DFT results

Formula, Space group, Method, Remark, "κL along a at 300 K (BTE, r2SCAN+U) [W/mK]", "κ_lat,b (300 K, BTE, r²SCAN+U) [W/mK]", "Lattice thermal conductivity along the c axis at 300 K (BTE, r2SCAN+U) [W/mK]", "Largest eigenvalue of κ_lat (r2SCAN+U, phonon BTE, T = 300 K) [W/mK]", "Average κL at 300 K without isotope scattering (r2SCAN+U, phonon BTE) [W/mK]"
InCr(BO₃)₂, "R-3, #148", r2SCAN+U, without scattering by spins, 22.32, 22.32, 18.60, 22.32, 21.27